DFT results

Formula & Space group & Theory & Mean ε2 of the transitions between bands from 800 to 2500 nm & Mean absorption of a small sphere in water from 700 to 1350 nm [μm² per μm³] & Mean absorption of a small sphere in water from 400 to 700 nm [μm² per μm³] \\
\hline
NbV$_{2}$O$_{7}$ & Pa$\bar{3}$, No. 205 & r²SCAN & 3.5 & 14.1 & 1.8 \\
Ga$_{3}$Se & R$\bar{3}$m, No. 166 & r2SCAN+rVV10 & 40.3 & 3.3 & 9.6 \\